{"compound": "TaNbMoC2", "space_group": "R3m", "method": "DFT (r2SCAN)", "cell volume V (hexagonal axes, Z = 3) [Å³]": 185.7}
{"compound": "AgAuTe4", "space_group": "P2/c", "method": "revPBE+D3", "unit cell volume (Z = 2) [Å³]": 311.5}
{"compound": "NbVW2", "space_group": "Immm", "method": "DFT (r2SCAN)", "unit cell volume (Z = 2) [Å³]": 125.4}
{"compound": "HfSe2", "space_group": "P63mc", "method": "vdW-DF3-opt1", "unit cell volume [Å³]": 149.1, "number of atoms in the cell": 6}
{"compound": "CuH10C10P2O2I", "space_group": "C2", "method": "r²SCAN+rVV10", "cell volume V (52 atoms) [Å³]": 628.7}
{"compound": "N2OTi2", "space_group": "Cmc21", "method": "AM05", "unit cell volume (Z = 4) [Å³]": 326.6}
{"compound": "GaRh2Ti", "space_group": "Fm-3m", "method": "vdW-DF-cx", "volume of the conventional unit cell [Å³]": 222.5, "number of formula units Z": 4, "volume per atom [Å³]": 13.90}
{"compound": "Mg5O6Zn", "space_group": "P-4m2", "method": "hybrid DFT (HSE06)", "volume of the unit cell [Å³]": 173.5, "number of atoms in the cell": 12}